Calculated properties

We ran PBE on rhombohedral Ge4S7Se (R3m) and found that its cell volume V (hexagonal axes, 36 atoms) is 741.2 Å³ and its volume per atom is 20.59 Å³.